Calculated properties

AlIn4Sb3As2 (R3m) / PBEsol / unit cell volume (hexagonal axes): 927.6 Å³ / number of atoms in the cell: 30 / volume per atom: 30.92 Å³